DFT results

compound & space group & case & functional & remark & r2SCAN energy of NH₃ fragments coadsorbed on neighboring sites [eV] \\
\hline
Zr-Mo-In compound Zr₂MoIn & P4/mmm & (110) slab & r²SCAN & on (110), next to Mo and Zr & -2.53 \\